First-principles data

Formula  Space group  Method  Result
Sc₄InSbN₂  P6̄m2, #187  r2SCAN  unscreened plasma energy of free electrons 3.88 eV; least unscreened plasma energy over polarisations 1.90 eV; lowest plasmon 13.55 eV; plasmonic quality −ε1/ε2 at 633 nm 0.60; sunlight absorbed by an opaque piece 42 %
Nb2NiP  P21/m  r2SCAN  elastic constant (C44) 152 GPa; elastic constant (C55) 116 GPa; elastic constant (C66) 123 GPa; elastic constant (C15) -5.1 GPa; elastic constant (C25) -6.7 GPa; elastic constant (C35) 28.1 GPa